Computed values

formula  space group  functional  result
Mg₂PdPt  I4/mmm, #139  PBEsol, harmonic  PBEsol first phonon gap edge ratio (upper/lower, 1 if gapless) 1.58; E_ZPE from PBEsol phonons 35.0 meV atom⁻¹; harmonic lattice entropy at 298 K from PBEsol phonons 128.4 J/(mol K)
rock-salt strontium telluride (SrTe)  -  PET-OMAD-S (machine-learned potential)  direction-averaged CLTE at 300 K 14.00 10⁻⁶/K; average Grüneisen parameter at 300 K 1.228; CP(T = 300 K) 49.70 J/(mol K); S(298.15 K) 92.10 J/(mol K)
Co2CrO6  C2/m  PBEsol, harmonic  PBEsol first phonon gap edge ratio (upper/lower, 1 if gapless) 1; E_ZPE from PBEsol phonons 80.4 meV atom⁻¹; harmonic lattice entropy at 298 K from PBEsol phonons 120.6 J/(mol K); isochoric heat capacity at T = 298 K from harmonic lattice dynamics (DFT-PBEsol) 155.7 J/(mol K)
Cr₂H₁₃Li₅  C2/m, #12  PET-OMat, harmonic (on a structure that the potential relaxed and DFT didn't)  MLIP ratio of the top to the bottom of the first phonon gap (1 if gapless) 1.04; MLIP zero-point energy E_ZPE 140.4 meV atom⁻¹; vibrational contribution to the entropy at T = 298 K (ML potential) 208 J/(mol K); harmonic heat capacity at 298 K by a learned potential 238 J/(mol K)